First-principles data

Q: What does HSE06 with spin–orbit coupling give for Ag<sub>5</sub>PTe<sub>2</sub>S<sub>4</sub> (No. 38)?
A: The Seebeck coefficient along a at zero doping and T = 300 K is 437 uV/K, the Seebeck coefficient along a at zero doping and T = 600 K is 346 uV/K, the Seebeck coefficient along a at zero doping and T = 900 K is 354 uV/K, the thermoelectric power of the undoped crystal parallel to the b axis at 300 K is 15 uV/K, the thermoelectric power of the undoped crystal parallel to the b axis at 600 K is 25 uV/K and the thermoelectric power of the undoped crystal parallel to the b axis at 900 K is 24 uV/K.

Task: estimate the r2SCAN+U result for MgMn<sub>3</sub>CrO<sub>8</sub> (No. 12).
Answer: E above hull 88 meV per atom and mass per unit volume 4.42 g/cc